DFT results

Cu4PtMg [F-43m, no. 216]
functional: r2SCAN meta-GGA
N(EF) with SOC: 0.37 per eV per atom
atomization energy per atom with SOC: 3.94 eV/atom

TaN [P-62m, no. 189]
functional: r2SCAN meta-GGA
N(EF) with SOC: 0.08 per eV per atom
atomization energy per atom with SOC: 7.50 eV/atom
lab value: cohesive energy = 7.8 eV per atom (hexagonal, atomization enthalpy at 298 K, thermochemical cycle)

SnGa5In5 [P-6m2, no. 187]
functional: r2SCAN meta-GGA
N(EF) with SOC: 0.44 per eV per atom

Sc6BiSe5 [C2/m, no. 12]
functional: r2SCAN meta-GGA
N(EF) with SOC: 0.54 per eV per atom

LaCuSn [F-43m]
functional: r2SCAN meta-GGA
N(EF) with SOC: 0.07 per eV per atom

Cu2PtMg8 [C2/m, no. 12]
functional: r2SCAN meta-GGA
N(EF) with SOC: 0.33 per eV per atom
atomization energy per atom with SOC: 2.63 eV/atom

WFeP2 [P63/mmc]
functional: r2SCAN meta-GGA
N(EF) with SOC: 0.34 per eV per atom
atomization energy per atom with SOC: 5.14 eV/atom

PdRhBaSb2 [P4/nmm, no. 129]
functional: r2SCAN meta-GGA
N(EF) with SOC: 0.52 per eV per atom

Al2Au3Ca [Pnma, no. 62]
functional: r2SCAN meta-GGA
N(EF) with SOC: 0.38 per eV per atom

Cu2RhTe4 [Imma]
functional: r2SCAN meta-GGA
N(EF) with SOC: 0.57 per eV per atom

Pd4PtIn [Cmmm]
functional: r2SCAN meta-GGA
N(EF) with SOC: 0.88 per eV per atom

Ba2RhPt4Sb3 [P-4m2]
functional: r2SCAN meta-GGA
N(EF) with SOC: 0.60 per eV per atom

Cu3SnSeS3 [Cm]
functional: r2SCAN meta-GGA
N(EF) with SOC: 0.50 per eV per atom

Au6Pd5Hf [Immm, no. 71]
functional: r2SCAN meta-GGA
N(EF) with SOC: 0.39 per eV per atom

Pt2Mg9La [I4_1/amd, no. 141]
functional: r2SCAN meta-GGA
N(EF) with SOC: 0.59 per eV per atom
atomization energy per atom with SOC: 2.88 eV/atom

PdCs2At6 [Fm-3m, no. 225]
functional: r²SCAN+rVV10
N(EF) with SOC: 0.40 per eV per atom

OsMnPb2O8 [Cmmm, no. 65]
functional: r2SCAN meta-GGA
N(EF) with SOC: 0.16 per eV per atom

SrBiB2O6 [C2/c, no. 15]
functional: r2SCAN meta-GGA
N(EF) with SOC: 0.28 per eV per atom

SrAuAs [P-6m2]
functional: r²SCAN+rVV10
N(EF) with SOC: 0.04 per eV per atom

KLi2Au2As2 [R-3m]
functional: r2SCAN meta-GGA
N(EF) with SOC: 0.14 per eV per atom

Na2UTi2Te6 [C2/m]
functional: r²SCAN+rVV10
N(EF) with SOC: 0.26 per eV per atom

Zr10RhSb5 [I422]
functional: r2SCAN meta-GGA
N(EF) with SOC: 0.65 per eV per atom

Bi5Al4Ba5 [P4nc, no. 104]
functional: r²SCAN+rVV10
N(EF) with SOC: 0.43 per eV per atom

TiAg3Au6 [P21/m]
functional: r2SCAN meta-GGA
N(EF) with SOC: 0.35 per eV per atom